{"compound": "KMnSbSe3", "space_group": "#11", "system": "Mössbauer signal from 121Sb nuclei", "method": "r²SCAN+rVV10", "isomer shift at Sb nuclei (InSb standard) [mm/s]": -7.29, "e²qQ for Sb [mm/s]": 6.02, "Vzz at the Sb nucleus [×10²¹ V/m²]": -13.7, "Sb quadrupolar asymmetry parameter ηQ": 0.08}
{"compound": "Fe5Pd5Pt2", "space_group": "C2/m", "method": "r2SCAN meta-GGA", "calculated band gap [eV]": 0.00}
{"compound": "C20H12FeN8Pt", "space_group": "#2", "method": "r²SCAN+rVV10 shifted to the HSE06 gap", "RI at 589 nm (vibration direction 11° from b)": 1.83, "index of refraction at 47° to the a-axis for a wavelength of 589 nm": 2.02, "refractive index (589 nm, 40° from c)": 2.34}
{"compound": "CrAl7(001) surface", "space_group": "#65", "method": "r2SCAN meta-GGA", "workfunction [eV]": 4.19}
{"compound": "Sr3Al2Si4", "space_group": "#12", "method": "r2SCAN meta-GGA", "mean Bader charge on strontium atoms [e]": 1.33, "mean Bader charge on aluminum atoms [e]": 1.62, "mean Bader charge on silicon atoms [e]": -1.81}
{"compound": "UIr3", "space_group": "Pm-3m", "method": "DFT (PBEsol)", "density of electronic states g(E) within roughly 0.2 eV on either side of the Fermi level [states/eV per atom]": 0.950, "average Fermi velocity [10⁵ m/s]": 2.629, "polycrystalline shear modulus in the Voigt-Reuss-Hill approximation [GPa]": 136.8, "polycrystalline Young's modulus (Hill) [GPa]": 356.2, "elastic stiffness constant C11 [GPa]": 464.9, "elastic stiffness constant C12 [GPa]": 216.9}
{"compound": "Na4Ga3Ge3O12I sodalite", "system": "300 K", "method": "r2SCAN meta-GGA", "lattice thermal conductivity [W/m-K]": 2.4, "isotope-pure lattice thermal conductivity (LTC) [W/m-K]": 2.4, "lattice thermal conductivity including grain-boundary scattering (100 nm grains) [W/m-K]": 1.6, "lattice component of thermal diffusivity [mm²/s]": 1.3, "ρc_v [MJ/(m³ K)]": 1.84, "specific-heat-weighted anharmonic phonon linewidth in percent of frequency": 2.7}
{"compound": "Ba2PdO4", "space_group": "#55", "method": "r2SCAN meta-GGA", "magnetic moment per atom [μB per atom]": 0.00}
{"compound": "Ti6CoIn2", "space_group": "P-62m", "method": "r²SCAN + spin-orbit coupling", "MAE density [MJ/m³]": 0.085, "MAE [meV per magnetic atom]": 0.028}
{"compound": "scheelite-type lutetium orthovanadate", "space_group": "#88", "system": "Zr at the Lu position (Zr_Lu)", "method": "HSE06 hybrid DFT", "remark": "further charges may be stable", "donor level (0/+) above Ev [eV]": 3.08, "donor ionization energy (0/+) [eV]": 1.09}
{"compound": "ferroelectric RDP", "system": "neutral Rb vacancy (V_Rb), periodic cell with 32 atoms", "method": "r2SCAN meta-GGA", "average outward relaxation of the first-neighbor shell around the defect [Å]": -0.015, "maximum host-atom displacement Δr_max [Å]": 0.491}
{"compound": "Ga2PAs", "space_group": "R-3m", "system": "(11-20) surface, 9.8 Å film", "method": "r²SCAN+rVV10", "surface IP [eV]": 5.16}
{"compound": "PdPbI6", "space_group": "#166", "system": "ε_biax = -0.75% in the (0001) plane", "method": "HSE06 hybrid DFT", "remark": "doubtful: the k-mesh, or the interpolation on it, may be too coarse", "density of electronic states g(E) within roughly 0.2 eV on either side of the Fermi level [states/eV per atom]": 0.141}
{"compound": "Fe3Pt2Pd", "space_group": "#74", "system": "↑↓↑↓ spin stacking of (110) planes", "method": "DFT (PBEsol)", "average volume per atom [Å^3/atom]": 13.2}
{"compound": "Na2PaPuS4", "space_group": "#10", "method": "r2SCAN meta-GGA", "m(Pa) [Bohr magnetons]": 1.11, "m(Pu) [Bohr magnetons]": 4.96}
{"compound": "CuAu-type In0.5Ga0.5As", "system": "Be–H defect pair (Be_Ga–H_i), ordered alloy phase", "method": "HSE06 hybrid DFT", "binding energy (Be_Ga^- + H_i^+ → (Be_Ga–H_i)^0, isolated defects minus complex) [eV]": 0.64}
{"compound": "C7H5NO3S", "space_group": "#14", "method": "r²SCAN+rVV10", "average volume per atom [Å^3/atom]": 10.6}
{"compound": "CrNbSe4S", "space_group": "P21/m", "system": "at 600 K", "method": "r²SCAN+rVV10", "remark": "metallic, and in good metals electrons carry most of the heat; the lattice part leaves out scattering by electrons, so may be too high", "κL ∥ a (within one 100 nm grain) [W/m-K]": 0.68, "lattice thermal conductivity along the b axis within a single 100 nm grain [W/m-K]": 4.8, "lattice thermal conductivity along the c axis within a single 100 nm grain [W/m-K]": 1.4}
{"compound": "YCuTeS", "space_group": "#14", "method": "r2SCAN meta-GGA", "heat of formation [eV/atom]": -1.35}
{"compound": "Ba2Sr2Pt3", "space_group": "#12", "method": "r2SCAN meta-GGA", "mean interband ε″ (800–2500 nm)": 21}
{"compound": "ZnGa4Al", "space_group": "#15", "method": "r2SCAN meta-GGA", "aluminum 3p occupation number per atom": 2.1, "barycentre of the filled part of the Al 3p band referenced to the Fermi energy [eV]": -4.66}
{"compound": "Zr31AgGa16", "space_group": "#42", "method": "r2SCAN meta-GGA", "magnetic moment per atom [μB per atom]": 0.00}
{"compound": "HfZr2S2Se4", "space_group": "#156", "system": "at 6 GPa", "method": "MACE-MPA-0+D3(BJ) (machine-learned potential)", "lowest optical phonon frequency at Γ (imaginary shown as negative) [1/cm]": 32.89}
{"compound": "cubic yttrium(III) oxide", "space_group": "#206", "system": "Ca–N defect pair (Ca_Y–N_O)", "method": "r2SCAN meta-GGA", "remark": "the host may rearrange around Ca_Y–N_O(+5); Ca_Y–N_O(+5) may not be converged", "metastable transition level (4+/5+) above Ev [eV]": -0.60}